Computed values

ordered PtSi0.25Ge0.75 (space group Pm) by DFT-PBEsol => cell volume V 126.9 Å³, number of atoms in the cell 8
Ga5AlN3As3 (space group P3m1) by PET-OMAD-S (machine-learned potential) => volume of the unit cell 196.1 Å³, number of atoms in the cell 12
Ag2SnSTeSe (space group Cc) by AM05 => unit cell volume (Z = 4) 678.1 Å³
3R-TaS2 (space group R3m) by r²SCAN+rVV10 => unit cell volume (hexagonal axes) 176.8 Å³, number of atoms in the cell 9
C8H6N6O5 (space group P-1) by r²SCAN+rVV10 => unit-cell volume 500.0 Å³, number of formula units Z 2
Ta2RuNiSn2 (space group I-42d) by r²SCAN+rVV10 => volume of the conventional unit cell 443.2 Å³, number of formula units Z 4
Ti4SnO10 (space group P-1) by DFT-HSE06 => volume of the conventional unit cell 320.4 Å³, number of formula units Z 2, volume per atom 10.68 Å³
Sn2CO6 (space group C2) by DFT (LDA) => volume of the conventional unit cell (Z = 2) 211.8 Å³, volume per atom 11.76 Å³
L21 Cu2MnIn by DFT (LDA) => volume of the conventional unit cell (Z = 4) 216.0 Å³
FeAlF5 (space group Immm) by PET-OMat-S (machine-learned potential) => volume of the conventional unit cell 172.6 Å³, number of atoms in the cell 14
Ti2TaAl5 (space group Pmmm) by DFT (LDA) => conventional cell volume 122.6 Å³, number of atoms in the cell 8
CaMoS2Cl (space group I-4m2) by PET-OMat-S (machine-learned potential) => volume of the conventional unit cell 245.9 Å³, number of formula units Z 2, volume per atom 24.59 Å³
K2H4CoS2O10 (space group P-1) by LDA+U => volume of the unit cell 203.7 Å³, number of atoms in the cell 19
ZrN2O5 (space group P-1) by r²SCAN+rVV10 => cell volume V (Z = 8) 807.0 Å³
Sc2LaBiO6 (space group Cc) by DFT-r2SCAN => unit cell volume (Z = 4) 545.2 Å³
pyrochlore-type In2Si2O7 by PET-OMat-S (machine-learned potential) => volume of the conventional unit cell 869.4 Å³, number of formula units Z 8